According to PBEsol+DMFT, CoFe6 (space group R-3m) has a coefficient of the T-linear term in the electronic heat capacity of 51.457 mJ/(mol K²).
According to PBEsol+DMFT, Ta₂Nb₃Hg (space group Cmmm, no. 65) has a coefficient of the T-linear term in the electronic heat capacity of 13.410 mJ/(mol K²).
At the PBEsol+DMFT level, MnFe₃Si₄ (space group R3, no. 146) (ε_biax = +1.6% in the (0001) plane, all other strains zero) shows a coefficient of the T-linear term in the electronic heat capacity of 31.912 mJ/(mol K²).
According to PBEsol+DMFT, NbCrN (space group P4/nmm) has a coefficient of the T-linear term in the electronic heat capacity of 3.192 mJ/(mol K²).
At the PBEsol+DMFT level, Ru₄Al₉In₃ (space group P2/m, no. 10) shows a coefficient of the T-linear term in the electronic heat capacity of 2.88 mJ/(mol K²).
According to PBEsol+DMFT, BaMnGa₂Ge (space group P4/mmm, no. 123) (ε_biax = +1.2% in the (100) plane) has a coefficient of the T-linear term in the electronic heat capacity of 7.830 mJ/(mol K²).
According to PBEsol+DMFT, Co3NiSi4 (space group R3) has a coefficient of the T-linear term in the electronic heat capacity of 9.112 mJ/(mol K²).
At the PBEsol+DMFT level, HfFeBC (space group P4/nmm, no. 129) (ε_biax = +1.5% in the (001) plane) (remark: not the ground state) shows a coefficient of the T-linear term in the electronic heat capacity of 13.452 mJ/(mol K²).